Simulation summary

| crystal | symmetry | functional | volume of the conventional unit cell (14 atoms) [Å³] |
|---|---|---|---|
| MoWO5 | Pmc21, No. 26 | DFT-PBEsol | 233.3 |